Simulation summary

InAl3P4 (P-4m2) was studied in r2SCAN+D3(BJ) (remark: doubtful: it includes the strain energy of another functional's geometry), where its formation enthalpy equals -0.63 eV per atom. Cs3K5O4 (Cm) (no spin) was studied in r²SCAN, where its formation enthalpy equals -1.13 eV per atom. 2H-copper aluminum dioxide was studied in r²SCAN, where its formation enthalpy equals -2.29 eV per atom. Within MACE-MPA-0 (machine-learned potential), Ca4GeN4 (P21/c) is found to have a formation enthalpy of -0.86 eV per atom. Within r2SCAN+rVV10, Mn4Rh4PdSb (C2/m) is found to have a formation enthalpy of -0.50 eV per atom. Y6Ni3Zn (R-3) (no spin) was studied in r2SCAN+rVV10, where its formation enthalpy equals -0.21 eV per atom. pyrite-type palladium disulfide (Pa-3) was studied in r²SCAN, where its formation enthalpy equals -0.27 eV per atom. As measured, PdS2 (Pbca) has a formation enthalpy of -81.2 kJ/mol (298 K). CsCuCl2 (I4/mcm) was studied in r2SCAN+rVV10, where its formation enthalpy equals -1.48 eV per atom. Within r²SCAN, Ni12Al8Si4H (P1) (no spin) is found to have a formation enthalpy of -0.53 eV per atom. Within GGA-PBEsol, CsRh2As2 (I4/mmm) is found to have a formation enthalpy of -0.62 eV per atom. Within r²SCAN, LuRu2Ge2 (I4/mmm) is found to have a formation enthalpy of -0.64 eV per atom. Within r²SCAN, InGaO3 (R3c) is found to have a formation enthalpy of -1.93 eV per atom. Within r²SCAN, CaCr2As2 (I4/mmm) is found to have a formation enthalpy of -0.65 eV per atom. Within GGA-PBE, RbNiF4 (P-1) is found to have a formation enthalpy of -2.01 eV per atom. Ir2B (P63/mmc) was studied in r²SCAN, where its formation enthalpy equals -0.15 eV per atom. Within r2SCAN+U, Mn2O3(OH) (P21) is found to have a formation enthalpy of -1.72 eV per atom. Within r²SCAN, MoOs2Zn (Fm-3m) is found to have a formation enthalpy of 0.10 eV per atom. Within r²SCAN, Al17Mo4S32 (P-4m2) is found to have a formation enthalpy of -1.20 eV per atom. ScSiH (Cmcm) was studied in r²SCAN, where its formation enthalpy equals -0.64 eV per atom. I (Cmcm) was studied in r2SCAN+rVV10, where its formation enthalpy equals -0.02 eV per atom. Li2V3O7 (P1) was studied in r²SCAN, where its formation enthalpy equals -2.53 eV per atom. LiHf2TiN4 (I-4m2) was studied in r²SCAN, where its formation enthalpy equals -1.75 eV per atom. Within r²SCAN, hexagonal barium dihydride is found to have a formation enthalpy of -0.62 eV per atom. Experimentally, BaH2 (Pnma) has a formation enthalpy of -179 kJ/mol (298 K). Within r²SCAN, AcCuS2 (Pnma) is found to have a formation enthalpy of -1.71 eV per atom. Within r²SCAN, La2SiI (P63/mmc) is found to have a formation enthalpy of -1.19 eV per atom. TlHg5Cl11 (C2/m) was studied in r2SCAN+rVV10, where its formation enthalpy equals -0.90 eV per atom. TaTi2C3 (P-3m1) was studied in GGA-PBEsol, where its formation enthalpy equals -0.89 eV per atom. NaLi(NO3)2 (P21/c) was studied in r²SCAN, where its formation enthalpy equals -1.01 eV per atom. TiHg4 (Im-3m) was studied in GGA-PBEsol, where its formation enthalpy equals 0.19 eV per atom. CaBe2Ge2-type GdIr2Si2 was studied in r²SCAN, where its formation enthalpy equals -1.12 eV per atom. Within r2SCAN+U, CrCmO3 (R-3c) is found to have a formation enthalpy of -3.05 eV per atom. Within r²SCAN, LiCaVO4 (Cmcm) is found to have a formation enthalpy of -2.88 eV per atom.